Computed values

formula; symmetry; theory; cohesive energy (E_coh) [eV per atom]; density ρ [g cm⁻³]
LaSrO; C2/m; r2SCAN+rVV10; 5.04; 3.59